crystal  space group  system  method  remark  result
CsSb₂S₄  P1̄  -  HSE06 + spin-orbit coupling  -  Seebeck coefficient at zero doping and T = 900 K -424 μV/K
intermetallic ScTiFe₄  F4̄3m  (110) surface, ScTiFe₂ termination above 2 Fe  r²SCAN  -  work function 3.64 eV
intermetallic AgZn₃  P6₃/mmc  -  r²SCAN  -  plasma frequency ω_p 8.38 eV; square root of the mean-square Fermi velocity 13.6 ×10⁵ m/s; ρ_0λ product 10.0 ×10⁻¹⁶ Ω m²; plasma frequency along the direction where it is lowest 8.34 eV; plasma frequency along the direction where it is highest 8.44 eV; figure of merit ρλ along the optimal transport axis 9.46 ×10⁻¹⁶ Ω m²
CuAl2-type Mo₂B  -  -  G0W0 from r²SCAN  -  hot-electron lifetime at 2 eV (G0W0) 7.5 fs; G0W0 electron inelastic mean free path at 2 eV 3.2 nm; G0W0 electron inelastic mean free path at 5 eV 0.8 nm; G0W0 quasiparticle lifetime of holes 2 eV below the Fermi level 9.0 fs; G0W0 hole inelastic mean free path at 2 eV 3.6 nm
magnesium iron molybdenum oxide Mg₃Fe₄Mo₆O₂₄  P1̄  -  r²SCAN+U  -  net magnetization 0.00 μB per atom
intermetallic Mn₃Al  Pmmm  -  r²SCAN  -  enthalpy of formation -0.14 eV atom⁻¹
cubic LaPd₃(110)/cubic BAs(110) stack  -  -  r²SCAN+rVV10  -  minimum interfacial distance 2.15 Å; interface dipole potential step ΔV -0.849 eV
Fr4AuBr3  Cmmm  -  PBEsol  without LO-TO splitting  ω_max(Γ) 80 cm^-1
La₂(SO₄)₃  C2/c  (001) surface, a half-occupied layer of O termination above O, from the bulk band edges  r²SCAN  -  CBM depth below vacuum 2.53 eV
CsPtH₂F₈  P1̄  -  HSE06  -  theoretical direct band gap 1.78 eV
Li3B2C6  Fmm2  -  PBEsol  -  compression modulus 166 GPa
intermetallic PtRhCu₂  Fm3̄m  -  MACE-MPA-0 (machine-learned potential)  -  enthalpy of formation 0.01 eV atom⁻¹
Mg(AsF₆)₂  P1̄  -  r²SCAN+rVV10  -  ω_max 794 cm^-1; highest LO phonon frequency at Γ 794 cm^-1; mean vibrational frequency 359 cm^-1; first-moment Debye temperature 689 K; widest gap in the phonon density of states 58 cm^-1; ZPE 66.8 meV atom⁻¹
barium palladium germanide Ba₂PdGe  R3m  -  HSE06  -  theoretical electronic band gap 0.00 eV
TlNpSbO₆  Imma  -  r²SCAN+U  -  per-atom electron population of the occupied Np(5f) states 3.5; barycentre of the filled part of the Np 5f band referenced to the valence band edge E_v -1.50 eV; per-atom electron population of the occupied Sb(5s) states 0.7; barycentre of the filled part of the Sb 5s band referenced to the valence band edge E_v -7.99 eV; per-atom electron population of the occupied Sb(5p) states 1.0; barycentre of the filled part of the Sb 5p band referenced to the valence band edge E_v -4.60 eV
ilmenite-type MnSnO₃  R3̄  -  r²SCAN+U  -  elastic stiffness C11 287 GPa; elastic stiffness C12 145 GPa; elastic stiffness C13 100 GPa; elastic stiffness C33 203 GPa; elastic stiffness C44 42.4 GPa; elastic stiffness C14 10.8 GPa